magnesium zirconate in R-3 | HSE06 | theoretical minimum direct band gap: 6.23 eV | theoretical fundamental gap including spin–orbit effects: 6.21 eV
Si₃NbO₈ in Cmmm | MACE-MPA-0 (machine-learned potential) | lowest optical phonon frequency at Γ (imaginary shown as negative): -364.2 cm-1
Sr2SeS in R-3m | AMSET without the carriers' screening of phonons (r2SCAN's bands fitted to HSE06's, with spin-orbit coupling) | polar optical phonon (POP) fraction of intrinsic hole scattering at 600 K: 98 % | AMSET p-type PF_best/PF_worst at 600 K and the optimal doping for the best axis: 1.5 | doping-optimised p-type AMSET power factor along the most favourable axis at 600 K: 3.5 μW/(cm K²) | electrical conductivity σ computed with AMSET for 10¹⁹ cm⁻³ hole doping at 600 K: 6 S/cm | μh (p = 10¹⁹ cm⁻³, 600 K, AMSET): 4 cm² V⁻¹ s⁻¹
ordered Sn₀.₅Ge₃.₅C in I-4m2 | GFN1-xTB (tight binding) | density of states N(E) averaged over approximately EF ± 0.2 eV: 0.216 states/eV per atom
FrKSnO₃ in C2/c | r2SCAN | mean Bader charge on francium atoms: 0.85 e | mean Bader charge on potassium atoms: 0.84 e | mean Bader charge on tin atoms: 2.37 e | mean Bader charge on oxygen atoms: -1.35 e
Mg₃BiSb in P3m1 | r2SCAN | refractive index for light polarized perpendicular to the c axis: 3.495 | nc: 3.740
Ta₅Ru in C2/m | r2SCAN | lattice parameter a: 10.32 Å | unit cell dimension b: 3.244 Å | lattice parameter c: 6.496 Å | ρ_calc: 16.25 g/cc | average nearest-neighbor distance ⟨dNN⟩: 2.778 Å | angle between the a and c axes of the conventional cell: 109.0 deg
Zr₃Co₂NiAl₃ in P-62m | r2SCAN with spin–orbit coupling | local orbital moment on Co for spin quantisation along the a axis: 0.043 μ_B
amorphous tin gallium aluminum indium oxide (Ga/(Sn+Ga+Al+In) = 0.21, Al/(Sn+Ga+Al+In) = 0.13, In/(Sn+Ga+Al+In) = 0.12) | r2SCAN with HSE06's shift (remark: a learned potential made the glass) | refractive index (633 nm): 2.004
ScZr₂Zn in I4/mmm | r2SCAN | Vzz at the Sc nucleus: 0.31 ×10²¹ V/m² | EFG asymmetry (Sc): 0.00 | magnitude of e²qQ/h at the Sc site: 1.65 MHz | highest zero-field quadrupole resonance frequency of the Sc nuclei: 0.355 MHz | Vzz at the Zn nucleus: -2.23 ×10²¹ V/m² | EFG asymmetry (Zn): 0.00
BaMn₃S₄ in Cmc2₁ | r2SCAN | net magnetic moment μ: 0.00 μ_B/atom
TiBiSb in Fmmm | r2SCAN | intensity reflection coefficient at 450 nm: 59 % | intensity reflection coefficient at 550 nm: 57 % | intensity reflection coefficient at 633 nm: 58 % | intensity reflection coefficient at 650 nm: 58 %
Na₂AcTcN₄ in Pmn2₁ | r2SCAN | cell volume per atom: 17.4 A^3/atom
Mg₃Hf₂In₃ in Pmmm | r2SCAN | formation energy per atom: -0.19 eV/atom
ordered Hg₀.₇₅Cd₀.₂₅Te in P-43m | r2SCAN+rVV10 | ε2^inter(3 eV): 7.1 | ε2^inter(5 eV): 10
monoclinic aluminum niobate in C2/m | r2SCAN | shear elastic modulus: 67 GPa | Young's modulus: 178 GPa